Computed values

AgBF₄ (Cmcm) was studied in r2SCAN, where its volume of the conventional unit cell (24 atoms) equals 320.6 Å³ and its volume per atom equals 13.36 Å³.
MgAu3 (I4/mmm) was studied in PBE, where its unit cell volume (16 atoms) equals 284.2 Å³ and its volume per atom equals 17.76 Å³.
Cu₂SnPS₄F (P2₁/c) was studied in r2SCAN+rVV10, where its unit cell volume (Z = 8) equals 1357 Å³ and its volume per atom equals 18.85 Å³.
Within PBEsol, BaGa2Ge2 (I4/mmm) is found to have a unit cell volume (Z = 2) of 227.1 Å³.
Within r2SCAN, Li8Nd7Ge10 (Cmmm) is found to have a unit cell volume (50 atoms) of 1022 Å³.
Within r2SCAN+D4, NH4Se2Br3 (P-1) is found to have a volume of the unit cell (20 atoms) of 411.6 Å³.
Within PBEsol, alpha-CsPbI₃ (Pm3̄m) is found to have a unit cell volume (5 atoms) of 245.5 Å³.
Within PBEsol, KLuTe₂ (R3̄m) is found to have a conventional cell volume (hexagonal axes) of 397.9 Å³ and a number of atoms in the cell of 12.
Within HSEsol, PbCu₁₆Hg₈Si₇Te₃₂ (P4̄2m) is found to have a cell volume V of 1776 Å³ and a number of atoms in the cell of 64.
Heusler Co₂FeGe (Fm3̄m) was studied in BEEF-vdW, where its volume of the unit cell equals 192.2 Å³ and its number of formula units Z equals 4.
Within HSEsol, Y₂Au₂Te (P6̄m2) is found to have a cell volume V (Z = 1) of 129.5 Å³.
CoNb₃S₆ (P6₃22) was studied in r2SCAN, where its cell volume V equals 349.2 Å³ and its number of formula units Z equals 2.
Within rVV10, FeAs₂O (Pmc2₁) is found to have a cell volume V of 155.5 Å³ and a number of formula units Z of 2.
RbIrSn4 (I4/mcm) was studied in PBE, where its unit cell volume (Z = 4) equals 755.3 Å³.
Mg2Cr3O8 (P63mc) was studied in PBE+U, where its volume of the conventional unit cell equals 281.3 Å³ and its number of formula units Z equals 2.
ScAuO₂ (R3̄m) was studied in PBEsol, where its volume of the unit cell (hexagonal axes) equals 163.2 Å³ and its number of formula units Z equals 3.